Q: What does DFT (r2SCAN) give for InGeF5 (Immm) (remark: has imaginary modes; without LO-TO splitting)?
A: The highest optical phonon frequency at Γ is 594 cm-1.

Task: estimate the MACE-MPA-0 (machine-learned potential) result for the Zr-Co-Pt-Zn compound ZrCoPtZn (F-43m, No. 216) (cell parameters taken from ZrCoNiZn) (remark: without LO-TO splitting).
Answer: highest optical phonon frequency at Γ 251 cm-1

Q: What does rVV10 give for C7H10NO5P (P-1) (remark: without LO-TO splitting)?
A: The highest optical phonon frequency at Γ is 3150 cm-1.

Q: What does PET-OMat-S (machine-learned potential) give for the Ti-Pt-Cu-Al compound TiPt$_{2}$CuAl$_{2}$ (P2/m, No. 10) (remark: without LO-TO splitting)?
A: The highest optical phonon frequency at Γ is 414 cm-1.

Q: What does hybrid DFT (HSE06) give for Ta$_{2}$TiSiC$_{4}$ (P3m1, No. 156) (remark: without LO-TO splitting)?
A: The highest optical phonon frequency at Γ is 765 cm-1.

Task: estimate the r2SCAN+D3(BJ) result for C$_{7}$H$_{7}$ClO$_{4}$ (P-1, No. 2) (under an applied pressure of 0.5 GPa) (remark: without LO-TO splitting).
Answer: highest optical phonon frequency at Γ 3609 cm-1

Q: What does DFT (r2SCAN) give for AgCuGa$_{2}$O$_{4}$ (silver copper gallium oxide) (P-6m2, No. 187) (remark: without LO-TO splitting)?
A: The highest optical phonon frequency at Γ is 740 cm-1.

Task: estimate the r2SCAN+D3(BJ) result for BaVAsO$_{6}$ (P312, No. 149) (remark: without LO-TO splitting).
Answer: highest optical phonon frequency at Γ 740 cm-1

Q: What does HISS give for BaAu$_{2}$P$_{4}$ (barium gold phosphide) (Fddd, No. 70) (remark: without LO-TO splitting)?
A: The highest optical phonon frequency at Γ is 494 cm-1.

Q: What does MACE-MPA-0+D3(BJ) (machine-learned potential) give for HfZrTi2S8 (P3m1) (-3% uniaxial strain along [11-20], other dimensions held) (remark: without LO-TO splitting)?
A: The highest optical phonon frequency at Γ is 361 cm-1.

Task: estimate the r2SCAN+D3(BJ) result for NbSn$_{3}$S$_{8}$ (niobium tin sulfide) (P-3m1, No. 164) (under an applied pressure of 0.5 GPa) (remark: without LO-TO splitting).
Answer: highest optical phonon frequency at Γ 344 cm-1

Task: estimate the DFT (LDA) result for the Ti-Zr-Sn-Bi compound TiZrSn$_{2}$Bi$_{2}$ (P4mm, No. 99) (remark: without LO-TO splitting).
Answer: highest optical phonon frequency at Γ 223 cm-1

Task: estimate the DFT (r2SCAN) result for CaY2HfO6 (R3) (remark: without LO-TO splitting).
Answer: highest optical phonon frequency at Γ 644 cm-1

Task: estimate the rev-vdW-DF2 result for LiMgPtAs (lithium magnesium platinum arsenide) (F-43m, No. 216) (remark: without LO-TO splitting).
Answer: highest optical phonon frequency at Γ 333 cm-1

Q: What does DFT (r2SCAN) give for ZrIr2As2 (I4/mmm) (remark: without LO-TO splitting)?
A: The highest optical phonon frequency at Γ is 282 cm-1.

Q: What does DFT (r2SCAN) give for RbCdInI$_{6}$ (rubidium cadmium indium iodide) (P312, No. 149) (remark: without LO-TO splitting)?
A: The highest optical phonon frequency at Γ is 146 cm-1.